formula	space group	functional	remark	B/G	P-wave velocity VP [km s⁻¹]	shear wave velocity [km s⁻¹]	vm [km s⁻¹]	Debye temperature θD [K]	minimum lattice thermal conductivity κ_min [W/(m·K)]
Al1 O6 Pt2	Pnnm	r2SCAN meta-GGA	metallic, and in good metals electrons carry most of the heat	2.01	5.83	3.19	3.56	485	1.4
technetium(IV) bromide	Pbca	r²SCAN+rVV10	-	1.50	2.50	1.48	1.64	159	0.32
weberite-type Na₂NiGaF₇	-	r²SCAN+U	-	1.82	5.63	3.17	3.53	456	1.3
Au1 N1 V2	R3̄m	r2SCAN meta-GGA	metallic, and in good metals electrons carry most of the heat	1.93	5.61	3.10	3.46	445	1.2
Ba3 Mn1 O9 Ti2	P3̄m1	r²SCAN+U	-	1.50	7.30	4.34	4.80	617	1.7
InSn2Bi	P4/mmm	r²SCAN+rVV10	metallic, and in good metals electrons carry most of the heat	4.80	2.76	1.11	1.26	124	0.30
Na2 O6 Si2 Zn1	Fdd2	r2SCAN meta-GGA	-	1.72	5.95	3.41	3.79	482	1.3
Hf5NbRh4	P4/mmm	r2SCAN meta-GGA	metallic, and in good metals electrons carry most of the heat	4.46	4.17	1.73	1.96	224	0.62
Ga2 Y3 Zn1	P3̄m1	r2SCAN meta-GGA	metallic, and in good metals electrons carry most of the heat	1.70	4.65	2.67	2.97	313	0.70
Mo1 Pd1 Ti3	Cmcm	r2SCAN meta-GGA	metallic, and in good metals electrons carry most of the heat	2.27	5.94	3.13	3.50	416	1.1
Ca1 In5 Ir1	P4/mmm	r2SCAN meta-GGA	metallic, and in good metals electrons carry most of the heat	1.90	3.75	2.08	2.32	242	0.54
Ta3O8	Pmma	r2SCAN meta-GGA	metallic, and in good metals electrons carry most of the heat	2.40	6.27	3.24	3.63	455	1.3